First-principles data

1. orthorhombic indium monosulfide (100) deposited on titanium dioxide (101) (I41/amd): r2SCAN+rVV10 W_sep 0.29 J/m^2, shortest interatomic distance across the interface 2.74 Å, interface dipole potential step ΔV -0.70 eV
2. cubic triiron aluminide (111) deposited on cubic titanium nitride (100), coincidence cell 2: r2SCAN+rVV10 W_sep 2.90 J/m^2, shortest interatomic distance across the interface 1.90 Å, interfacial contact potential 1.00 eV
3. cubic vanadium (110) deposited on tetragonal hafnium oxide (100): r2SCAN+rVV10 (remark: this method failed a lab check: work of separation) W_sep 2.22 J/m^2
4. tetragonal hafnium dihydride (101) deposited on tungsten (111) (Im-3m), coincidence cell 4: r2SCAN+rVV10 W_sep 3.22 J/m^2, shortest interatomic distance across the interface 1.82 Å, interfacial contact potential -0.450 eV
5. orthorhombic Ir3Si4 (100) deposited on hexagonal tungsten carbide (10-11): r2SCAN+rVV10 W_sep 4.25 J/m^2, shortest interatomic distance across the interface 1.90 Å, interfacial contact potential 0.615 eV
6. cubic indium arsenide (111)A deposited on trigonal GST (0001): r2SCAN+rVV10 W_sep 0.400 J/m^2, shortest interatomic distance across the interface 3.17 Å, interface dipole potential step ΔV 0.0567 eV
7. trigonal magnesium antimonide (0001) deposited on trigonal MgBe2N2 (0001): r2SCAN+rVV10 W_sep 0.602 J/m^2, shortest interatomic distance across the interface 2.24 Å, interface dipole potential step ΔV 0.0868 eV
8. cubic aluminum (111) deposited on hexagonal indium nitride (0001)B, coincidence cell 4: r2SCAN+rVV10 (remark: this method failed a lab check: work of separation) W_sep 2.86 J/m^2
9. interface between sodium (110) and zirconia (101) (tetragonal zirconia type): r2SCAN+rVV10 (remark: this method failed a lab check: a work of adhesion's change between two substrates) W_sep 0.53 J/m^2, work of adhesion (capped at twice the metal surface energy) 0.53 J/m^2, θc 0 °
10. orthorhombic Ag3Sn (001) deposited on tetragonal Cu2CdGeTe4 (001): r2SCAN+rVV10 (remark: this method failed a lab check: work of separation) W_sep 0.73 J/m^2
11. cubic aluminum arsenide (110) deposited on cubic K3OI (100): r2SCAN+rVV10 W_sep 1.08 J/m^2, shortest interatomic distance across the interface 1.69 Å, interface dipole potential step ΔV 2.13 eV
12. cubic thorium mononitride (100) deposited on rhombohedral bismuth telluride (0001): r2SCAN+rVV10 (remark: this method failed a lab check: work of separation) W_sep 1.13 J/m^2
13. trigonal BaMg2Sb2 (0001) deposited on rhombohedral alumina (0001): r2SCAN+rVV10 W_sep 2.16 J/m^2, shortest interatomic distance across the interface 2.24 Å, interface dipole potential step ΔV 0.838 eV
14. Pm-3m TiRe(100) on Pnma Nb2C(201): r2SCAN+rVV10 W_sep 6.60 J/m^2, shortest interatomic distance across the interface 2.03 Å, interfacial contact potential 0.795 eV
15. cubic copper (111) deposited on trigonal magnesium bromide (0001): r2SCAN+rVV10 (remark: this method failed a lab check: work of separation) W_sep 0.308 J/m^2
16. Pnma Ca2GeO4(010) on Pnma CaTiO3(010): r2SCAN+rVV10 W_sep 1.63 J/m^2, shortest interatomic distance across the interface 1.89 Å, interface dipole potential step ΔV -0.62 eV